Simulation summary

Task: estimate the r²SCAN+D3(BJ) result for W3MoS4O4 (space group Pm).
Answer: volume of the conventional unit cell 175.7 Å³ and number of formula units Z 1

Q: What does LDA give for cubic VN (vanadium mononitride) (space group F-43m)?
A: The volume of the conventional unit cell is 82.33 Å³ and the number of formula units Z is 4.